Computed values

Formula  Symmetry  Functional  ion-clamped dielectric constant (r²SCAN)
HgAg2GeS4  Pc, no. 7  r2SCAN meta-GGA  7.35
NbHfNa3Si3O12  Cc, no. 9  r2SCAN meta-GGA  3.08
RuAsTe  P21/c  r2SCAN meta-GGA  17.90
NbOCl2  C2, no. 5  r2SCAN meta-GGA  4.85
Ba2NF  R-3m, no. 166  r2SCAN meta-GGA  4.88
RhPtLiO4  P21/m, no. 11  r2SCAN meta-GGA  6.25